DFT results

| Crystal | Symmetry | Method | Remark | Result |
|---|---|---|---|---|
| Zr5Sb4 | #193 | PBEsol | - | magnetic moment 0.00 μB/formula unit |
| NaPOS2 | #4 | r2SCAN+rVV10 | - | magnetic moment per formula unit 0.00 μB |
| Ta4NiSi | P4/mcc | r²SCAN | - | magnetic moment 0.00 μB per formula unit |
| Sr2RuNbO6 | #87 | PBEsol | - | magnetic moment 0.99 μB/formula unit |
| Mn2RhB2 | Cmmm | HSE06 | another spin order may be lower | magnetic moment 7.88 μB per formula unit |
| Mn4As3 | #12 | HSE06 | not the ground state | net moment 13.89 μB per formula unit |
| Y2Ir5B4 | #123 | r²SCAN | - | total magnetic moment per formula unit 0.00 μB |
| Rb3Al2Si2 | #139 | r2SCAN+rVV10 | - | total magnetic moment 0.00 μB per formula unit |